DFT results

* Sr₂₄Ca₇NiO₃₂ (R3m, #160): PBE0 (remark: the magnetic order is undecided) total magnetic moment 2.00 μB per formula unit
* Zr3TiN4 (R-3m): PBEsol total magnetic moment 0.00 μB per formula unit
* MgZn2O3 (Imm2): r²SCAN total magnetic moment 0.00 μB per formula unit
* Na2AgNiF6 (P21/c): r²SCAN (remark: other calculations of this phase find no net moment) total magnetic moment 2.13 μB per formula unit
* K3WBr2Cl6 (C2/m): r2SCAN+U+rVV10 total magnetic moment 1.00 μB per formula unit
* BiInO₂ (P6₃/mmc, #194): r2SCAN+rVV10 total magnetic moment 0.00 μB per formula unit
* Ag₂Ni₃Mn₃FePt(AsO₄)₂(PO₄)₄ (C2, #5): r2SCAN+U total magnetic moment 0.00 μB per formula unit
* Fe₂Ni (C2/m, #12): r²SCAN total magnetic moment 6.38 μB per formula unit
* LaYAg₂ (Fm3̄m, #225): r²SCAN total magnetic moment 0.00 μB per formula unit
* Ca(OH)₂ (R3̄m, #166): r2SCAN+rVV10 total magnetic moment 0.00 μB per formula unit
* BaSn2O5 (R-3m): r²SCAN total magnetic moment 0.00 μB per formula unit
* LuMg₂B₆ (P6/mmm, #191): r²SCAN total magnetic moment 0.00 μB per formula unit
* MnPd₂Ga (Fm3̄m, #225): TM (remark: another spin order may be lower) total magnetic moment 4.14 μB per formula unit
* RbVS2 (R-3m): PBEsol (remark: another spin order may be lower) total magnetic moment 2.0 μB per formula unit
* SrLaZnNbO₆ (P2₁, #4): HSE06 total magnetic moment 0.00 μB per formula unit
* SrCr₂B₂O₇ (C2, #5): r²SCAN total magnetic moment 0.00 μB per formula unit
* Ru2GaP (P21): r²SCAN total magnetic moment 0.00 μB per formula unit
* Au₂VSb (I4/mcm, #140): r2SCAN+rVV10 total magnetic moment 0.00 μB per formula unit
* Cd2Zn2PSe2Br (P-3m1): r2SCAN+rVV10 total magnetic moment 0.00 μB per formula unit
* CdCl2-type NiCl₂ (R3̄m, #166): r²SCAN total magnetic moment 2.00 μB per formula unit
* CsSc(AsO4)F (Pna21): HSEsol total magnetic moment 0.00 μB per formula unit
* Ba₂Fe₃As₄ (Ibam, #72): r²SCAN total magnetic moment 0.00 μB per formula unit
* BaPdSb₂ (Cmcm, #63): r2SCAN+rVV10 total magnetic moment 0.00 μB per formula unit
* Mn₂RuC₆As₆ (P3̄1m, #162): PBEsol (remark: not the ground state) total magnetic moment 0.00 μB per formula unit
* MgMnPt₄Ga₂ (C2/m, #12): r²SCAN total magnetic moment 4.35 μB per formula unit
* CaZrH₄ (P4/mmm, #123): r²SCAN total magnetic moment 0.00 μB per formula unit
* 2H-CuCrO₂: r2SCAN+U total magnetic moment 0.00 μB per formula unit
* MnZnSe₂ (P3m1, #156): PBE (remark: other calculations of this phase find no net moment) total magnetic moment 5.0 μB per formula unit
* WCo₈ (I4/mmm, #139): HSEsol total magnetic moment 12.82 μB per formula unit
* BaCaTaN3 (Cc): r²SCAN total magnetic moment 0.00 μB per formula unit
* Co₂PtNiAl₂ (P4̄m2, #115): HSE06 (remark: doubtful; another spin order may be lower) total magnetic moment 3.43 μB per formula unit
* FeNiP₄ (P2₁, #4): r²SCAN total magnetic moment 0.00 μB per formula unit